Computed values

At the r²SCAN level, the (100) surface of ErCoC2 [Amm2] (remark: on (100), with the saddle 0.53 eV below the gas) shows a r²SCAN barrier height Eb for dissociative chemisorption of gaseous NH₃ of 0.00 eV.